Computed values

Rb$_4$KAgTe$_2$H$_2$ in I4/mmm by r2SCAN -> volume of the conventional unit cell 633.3 Å³, number of atoms in the cell 20, volume per atom 31.67 Å³
YNi5H in P3m1 by r2SCAN -> volume of the conventional unit cell (7 atoms) 83.93 Å³